Simulation summary

monoclinic NbVNi4 (C2/m, No. 12)
functional: r2SCAN
E above hull: 45 meV per atom
E_coh: 5.16 eV/atom
electronic density of states at the Fermi level N(E_F): 0.68 per eV per atom
Sommerfeld parameter γ from the bare DOS at E_F: 9.66 mJ/(mol K²)
theoretical density: 8.73 g/cm3

cubic Re3Fe2 (P4132, No. 213)
functional: r2SCAN
E above hull: 100 meV per atom
E_coh: 6.29 eV/atom
electronic density of states at the Fermi level N(E_F): 0.81 per eV per atom
Sommerfeld parameter γ from the bare DOS at E_F: 9.55 mJ/(mol K²)
theoretical density: 16.84 g/cm3
SOC-corrected formation energy: 0.109 eV/atom

tetragonal Mg5RhAu4 (P4/mmm, No. 123)
functional: r2SCAN
E above hull: 6 meV per atom
E_coh: 3.36 eV/atom
electronic density of states at the Fermi level N(E_F): 0.28 per eV per atom
Sommerfeld parameter γ from the bare DOS at E_F: 6.6 mJ/(mol K²)
theoretical density: 9.96 g/cm3
SOC-corrected formation energy: -0.602 eV/atom

trigonal BiFeSbO6 (P312, No. 149)
functional: r²SCAN+U
E above hull: 62 meV per atom
electronic density of states at the Fermi level N(E_F): 0.14 per eV per atom
Sommerfeld parameter γ from the bare DOS at E_F: 2.97 mJ/(mol K²)
theoretical density: 7.10 g/cm3
SOC-corrected formation energy: -1.424 eV/atom

CuZnTe2 (R3m)
functional: r²SCAN+rVV10
E above hull: 44 meV per atom
E_coh: 2.96 eV/atom
electronic density of states at the Fermi level N(E_F): 0.45 per eV per atom
Sommerfeld parameter γ from the bare DOS at E_F: 4.20 mJ/(mol K²)
theoretical density: 6.09 g/cm3
SOC-corrected formation energy: -0.255 eV/atom

tetragonal MgCo3In2 (P4/mmm, No. 123)
functional: r2SCAN
E above hull: 227 meV per atom
E_coh: 3.27 eV/atom
electronic density of states at the Fermi level N(E_F): 0.39 per eV per atom
Sommerfeld parameter γ from the bare DOS at E_F: 5.52 mJ/(mol K²)
theoretical density: 7.82 g/cm3

Sc2AgAl3 (Fmmm)
functional: r2SCAN
E above hull: 28 meV per atom
E_coh: 4.06 eV/atom
electronic density of states at the Fermi level N(E_F): 0.60 per eV per atom
Sommerfeld parameter γ from the bare DOS at E_F: 8.46 mJ/(mol K²)
theoretical density: 4.16 g/cm3

orthorhombic ordered ZnIn0.5Ga0.5 (Cmcm, No. 63)
functional: r2SCAN
E above hull: 92 meV per atom
E_coh: 1.96 eV/atom
electronic density of states at the Fermi level N(E_F): 0.32 per eV per atom
Sommerfeld parameter γ from the bare DOS at E_F: 1.52 mJ/(mol K²)
theoretical density: 7.08 g/cm3

orthorhombic CsFePuSe3 (Cmcm, No. 63)
functional: r²SCAN+rVV10
E above hull: 22 meV per atom
E_coh: 4.28 eV/atom
electronic density of states at the Fermi level N(E_F): 0.16 per eV per atom
Sommerfeld parameter γ from the bare DOS at E_F: 2.34 mJ/(mol K²)
theoretical density: 6.13 g/cm3
SOC-corrected formation energy: -1.353 eV/atom

rhombohedral LaPdAuIn (R3m, No. 160)
functional: r2SCAN
E above hull: 44 meV per atom
E_coh: 4.25 eV/atom
electronic density of states at the Fermi level N(E_F): 0.61 per eV per atom
Sommerfeld parameter γ from the bare DOS at E_F: 5.76 mJ/(mol K²)
theoretical density: 9.98 g/cm3
SOC-corrected formation energy: -0.796 eV/atom

Sr2CaRh (Cmcm)
functional: r²SCAN+rVV10
E above hull: 36 meV per atom
E_coh: 3.16 eV/atom
electronic density of states at the Fermi level N(E_F): 0.62 per eV per atom
Sommerfeld parameter γ from the bare DOS at E_F: 5.84 mJ/(mol K²)
theoretical density: 3.84 g/cm3

orthorhombic FeRh2Ir (Cmmm, No. 65)
functional: r2SCAN
E above hull: 11 meV per atom
E_coh: 5.79 eV/atom
electronic density of states at the Fermi level N(E_F): 0.87 per eV per atom
Sommerfeld parameter γ from the bare DOS at E_F: 8.16 mJ/(mol K²)
theoretical density: 13.87 g/cm3
SOC-corrected formation energy: -0.126 eV/atom